r2SCAN run on Sn2Fe3Ti2 (space group R3m) finished: states at the Fermi level per eV per atom of its element (Ti 3d) = 0.49, states at the Fermi level per eV per atom of its element (Fe 3d) = 1.04, states at the Fermi level per eV per atom of its element (Sn 5s) = 0.014, states at the Fermi level per eV per atom of its element (Sn 5p) = 0.22
r2SCAN run on PtRh2Ru (space group R-3m) finished: states at the Fermi level per eV per atom of its element (Ru 4d) = 0.96, states at the Fermi level per eV per atom of its element (Rh 4d) = 0.91, states at the Fermi level per eV per atom of its element (Pt 5d) = 0.69
r2SCAN run on Au4La3Ca (space group I4/mmm) finished: states at the Fermi level per eV per atom of its element (Ca 3d) = 0.33, states at the Fermi level per eV per atom of its element (La 5d) = 0.96, states at the Fermi level per eV per atom of its element (La 4f) = 0.13, states at the Fermi level per eV per atom of its element (Au 5d) = 0.092
r2SCAN run on AgPtMg (space group C2/m) finished: states at the Fermi level per eV per atom of its element (Pt 5d) = 0.19, states at the Fermi level per eV per atom of its element (Ag 4d) = 0.045
r2SCAN run on Ni12Lu2As7 (space group P-6) finished: states at the Fermi level per eV per atom of its element (Lu 5d) = 0.46, states at the Fermi level per eV per atom of its element (Lu 4f) = 0.002, states at the Fermi level per eV per atom of its element (Ni 3d) = 0.61, states at the Fermi level per eV per atom of its element (As 4s) = 0.024, states at the Fermi level per eV per atom of its element (As 4p) = 0.30
r2SCAN run on Al2Ru3B2 (space group Cmmm) finished: states at the Fermi level per eV per atom of its element (Ru 4d) = 0.64, states at the Fermi level per eV per atom of its element (Al 3p) = 0.082, states at the Fermi level per eV per atom of its element (B 2p) = 0.14
r2SCAN run on HoRh2 (space group Fd-3m) finished: states at the Fermi level per eV per atom of its element (Ho 5d) = 0.32, states at the Fermi level per eV per atom of its element (Rh 4d) = 0.49
r2SCAN run on AuRh2Ba5 (space group I4/mcm) finished: states at the Fermi level per eV per atom of its element (Ba 5d) = 0.79, states at the Fermi level per eV per atom of its element (Rh 4d) = 0.36, states at the Fermi level per eV per atom of its element (Au 5d) = 0.033
r²SCAN+rVV10 run on Y5AsTe5 (space group C2/m) finished: states at the Fermi level per eV per atom of its element (Y 4d) = 0.62, states at the Fermi level per eV per atom of its element (As 4s) = 0.003, states at the Fermi level per eV per atom of its element (As 4p) = 0.057, states at the Fermi level per eV per atom of its element (Te 5s) = 0.002, states at the Fermi level per eV per atom of its element (Te 5p) = 0.064
r2SCAN run on AlZn3Cu4Ca2 (space group P-4m2) finished: states at the Fermi level per eV per atom of its element (Ca 3d) = 0.64, states at the Fermi level per eV per atom of its element (Cu 3d) = 0.097, states at the Fermi level per eV per atom of its element (Zn 3d) = 0.009, states at the Fermi level per eV per atom of its element (Al 3p) = 0.85
r2SCAN run on Rh2ScSi2 (space group I4/mmm) finished: states at the Fermi level per eV per atom of its element (Sc 3d) = 0.77, states at the Fermi level per eV per atom of its element (Rh 4d) = 0.33, states at the Fermi level per eV per atom of its element (Si 3p) = 0.21
r2SCAN run on Lu2Pt (space group Pnma) finished: states at the Fermi level per eV per atom of its element (Lu 5d) = 0.88, states at the Fermi level per eV per atom of its element (Lu 4f) = 0.003, states at the Fermi level per eV per atom of its element (Pt 5d) = 0.13
r2SCAN run on InFe2Sc (space group Pmma) finished: states at the Fermi level per eV per atom of its element (Sc 3d) = 0.77, states at the Fermi level per eV per atom of its element (Fe 3d) = 0.53, states at the Fermi level per eV per atom of its element (In 5s) = 0.036, states at the Fermi level per eV per atom of its element (In 5p) = 0.33
r2SCAN run on BaMo6S8 (space group R-3) finished: states at the Fermi level per eV per atom of its element (Ba 5d) = 0.046, states at the Fermi level per eV per atom of its element (Mo 4d) = 0.37, states at the Fermi level per eV per atom of its element (S 3p) = 0.12
r2SCAN run on La2Zn15In2 (space group R-3m) finished: states at the Fermi level per eV per atom of its element (La 5d) = 0.53, states at the Fermi level per eV per atom of its element (La 4f) = 0.11, states at the Fermi level per eV per atom of its element (Zn 3d) = 0.005, states at the Fermi level per eV per atom of its element (In 5s) = 0.026, states at the Fermi level per eV per atom of its element (In 5p) = 0.18
r2SCAN run on PdCuZn3 (space group Pnma) finished: states at the Fermi level per eV per atom of its element (Pd 4d) = 0.16, states at the Fermi level per eV per atom of its element (Cu 3d) = 0.075, states at the Fermi level per eV per atom of its element (Zn 3d) = 0.006
r2SCAN run on Ru2PuSi2 (space group I4/mmm) finished: states at the Fermi level per eV per atom of its element (Pu 6d) = 0.42, states at the Fermi level per eV per atom of its element (Pu 5f) = 0.51, states at the Fermi level per eV per atom of its element (Ru 4d) = 0.38, states at the Fermi level per eV per atom of its element (Si 3p) = 0.18
r2SCAN run on Hf3Pt2Al4 (space group C2/m) finished: states at the Fermi level per eV per atom of its element (Hf 5d) = 0.86, states at the Fermi level per eV per atom of its element (Pt 5d) = 0.28, states at the Fermi level per eV per atom of its element (Al 3p) = 0.19
r2SCAN run on Ti8Si2Sb (space group C2/m) finished: states at the Fermi level per eV per atom of its element (Ti 3d) = 0.75, states at the Fermi level per eV per atom of its element (Si 3p) = 0.076, states at the Fermi level per eV per atom of its element (Sb 5s) = 0.005, states at the Fermi level per eV per atom of its element (Sb 5p) = 0.073
r2SCAN run on Ti5Sc (space group C2/c) finished: states at the Fermi level per eV per atom of its element (Sc 3d) = 0.73, states at the Fermi level per eV per atom of its element (Ti 3d) = 0.65
r2SCAN run on D03-ordered Fe3Cr finished: states at the Fermi level per eV per atom of its element (Cr 3d) = 1.41, states at the Fermi level per eV per atom of its element (Fe 3d) = 0.38
r2SCAN run on Ga4Zr2Y (space group I4/mmm) finished: states at the Fermi level per eV per atom of its element (Y 4d) = 0.93, states at the Fermi level per eV per atom of its element (Zr 4d) = 1.40, states at the Fermi level per eV per atom of its element (Ga 4s) = 0.017, states at the Fermi level per eV per atom of its element (Ga 4p) = 0.26
r2SCAN run on Ga3MgBa (space group I-4m2) finished: states at the Fermi level per eV per atom of its element (Ba 5d) = 0.50, states at the Fermi level per eV per atom of its element (Ga 4s) = 0.032, states at the Fermi level per eV per atom of its element (Ga 4p) = 0.37
r2SCAN run on RhCoSc2 (space group Fm-3m) finished: states at the Fermi level per eV per atom of its element (Sc 3d) = 0.21, states at the Fermi level per eV per atom of its element (Co 3d) = 0.11, states at the Fermi level per eV per atom of its element (Rh 4d) = 0.15